Calculated properties

| Formula | Space group | Method | Result |
|---|---|---|---|
| CdAg₂GeTe₄ | I4̄2m | r²SCAN+rVV10 | unit cell volume (16 atoms) 506.2 Å³; volume per atom 31.64 Å³ |
| TiCO₄ | Cmmm | SevenNet-0 (machine-learned potential) | cell volume V 100.6 Å³; number of atoms in the cell 12 |